crystal  space group  theory  DOS at the Fermi level [per eV per atom]
Nb2CoGa3  No. 194  DFT-r2SCAN  0.44
Pt3B  No. 182  DFT-r2SCAN  0.32
LuAu2  No. 139  DFT-r2SCAN  0.31
La5YBi6  No. 12  r2SCAN+rVV10  0.089
La2AlGe2  C2/c  DFT-r2SCAN  0.49
BaGa2Sn  Pnma  DFT-r2SCAN  0.27
CoIr4Ga3  No. 139  DFT-r2SCAN  0.18
Pt9Ga2Sb  No. 123  DFT-r2SCAN  0.44